| Formula | Symmetry | Case | Theory | Remark | Result |
|---|---|---|---|---|---|
| InP | - | Al migration by the interstitial mechanism, zinc-blende, charge +1 | CCSD(T) embedded in RPA+ | The program warned of gap_may_close; The region's orbitals weren't clearly set apart from the rest in both structures, so the two regions may not be alike | ΔE$_{m}$ for three-dimensional migration 0.64 eV |
| AsBa$_{2}$InS$_{5}$ | Cmc2$_{1}$ | - | r2SCAN + spin-orbit coupling | - | intrinsic Seebeck coefficient along the a axis at 900 K -381 μV/K; thermoelectric power of the undoped crystal parallel to the b axis at 900 K -725 μV/K; intrinsic c-axis thermopower at 900 K 814 μV/K |